r2SCAN, harmonic predicts that Li2MgHf2N4 (R-3m) has a lowest optical phonon at Γ (negative if imaginary) by r2SCAN of 64 cm⁻¹, a highest phonon at Γ without the LO shift by r2SCAN of 699 cm⁻¹, a lowest phonon among the waves that double the cell (negative if imaginary) by r2SCAN of 48 cm⁻¹, a most imaginary phonon (negative, or 0 if there is none) by r2SCAN of 0 cm⁻¹, a top of the phonon spectrum by r2SCAN of 714 cm⁻¹ and a mean phonon frequency by r2SCAN of 395 cm⁻¹. r2SCAN meta-GGA gives SrLaAlTcO6 (P2/m) a largest atomic moment of 1.47 μB, a magnetisation of 0.00 T and a lead of parallel spins over the best other order of -210 meV per magnetic atom.